According to r²SCAN+rVV10, Pm-3m Fe4N(110) on R-3c LaAlO3(11-20), fit 3 has a shortest distance across of 1.93 Å and an interface dipole of 0.403 eV.